crystal, functional, valence offset (film less substrate) [eV], conduction offset (film less substrate) [eV]
Cmcm TlI(001) on top of F-43m BeTe(110), r2SCAN+rVV10 with HSE06 band edges, -1.28, -1.42